We ran derived from HSE06 and from an estimate of the branch point (r2SCAN) on rhombohedral BiMgZnInO6 (space group R3, no. 146) and found that its EBP − E_CBM (shifted) is 1.170 eV.